Cl7O3Re2 in P21/c by r²SCAN+rVV10 → cell volume (48 atoms) 1061 Å³, volume per atom 22.10 Å³
Ag2F6Li in P3 by r2SCAN → cell volume 352.1 Å³, number of formula units Z 3, volume per atom 13.04 Å³
Li2N6Ti5 in R-3m by PBEsol → unit cell volume (hexagonal axes, Z = 3) 352.2 Å³, volume per atom 9.030 Å³
ClCsI2Pb in Pmmm by PBEsol → volume of the conventional unit cell (Z = 1) 210.8 Å³